First-principles data

the β-Ta₂N(0001)/cubic Ir(111) interface was studied in r²SCAN+rVV10, where its work of separation equals 6.90 J/m², its shortest distance across equals 2.48 Å and its contact potential equals -0.751 eV.
Within r²SCAN+rVV10, the cubic TiRu(100)/tetragonal BaZrN₂(001) interface (remark: this method failed a lab check: work of separation) is found to have a work of separation of 1.81 J/m².